DFT results

P63/mmc Zr(0001) on Pnma YScO3(110)
functional: r2SCAN+rVV10
shortest nearest-neighbor distance across the interface: 2.07 Å
interfacial dipole shift: 1.24 eV